Calculated properties

When NiGe6 (P-3m1) is calculated with r²SCAN, the conventional cell volume is 566.2 Å³ and the number of formula units Z is 4.
We ran r²SCAN on ordered Mg0.5Hg0.5Te0.75Se0.25 (#8) and found that its conventional cell volume (16 atoms) is 522.8 Å³.
When W2RhIr (Pmm2) is calculated with r²SCAN, the conventional cell volume (4 atoms) is 59.00 Å³.
We ran vdW-DF3-opt2 on lead(II) telluride (#194) and found that its conventional cell volume is 138.7 Å³ and its number of atoms in the cell is 4.
We ran r²SCAN on Y2AgSi (#38) and found that its conventional cell volume is 190.5 Å³ and its number of atoms in the cell is 8.
We ran r²SCAN on BeAg2GeSe4 (C2) and found that its conventional cell volume is 368.1 Å³ and its number of atoms in the cell is 16.
We ran r²SCAN on Y166 (#191) and found that its conventional cell volume is 255.6 Å³ and its number of atoms in the cell is 13.
When ZnGa2GeN4 (I-42m) is calculated with r²SCAN, the conventional cell volume (Z = 2) is 182.4 Å³ and the volume per atom is 11.40 Å³.